Simulation summary

r²SCAN+U predicts that CaMnCmTiO6 (space group Pc) has an E$_{form}$ of -3.1 eV/atom.
HSE06+BSE gives Al$_{3}$InN$_{4}$ (space group Pm) (biaxially strained by -1% in the (010) plane) a 589 nm refractive index with excitonic contributions included of 2.318.
r2SCAN meta-GGA predicts that La3Ti2Ge4N11 (space group Pc) has a cell volume per atom of 15 A^3/atom.
r2SCAN meta-GGA predicts that TaBa$_{3}$LiO$_{6}$ (space group R-3c) has a size of the Ba NMR quadrupolar coupling C$_{Q}$ of 62.5 MHz, a maximum barium nuclear quadrupole resonance (NQR) frequency of 35.1 MHz, an EFG tensor eigenvalue V$_{zz}$ for Ta of -4.39 ×10²¹ V/m², a η$_{Q}$(Ta) of 0.00, a size of the Ta NMR quadrupolar coupling C$_{Q}$ of 336 MHz and a maximum tantalum nuclear quadrupole resonance (NQR) frequency of 72.1 MHz.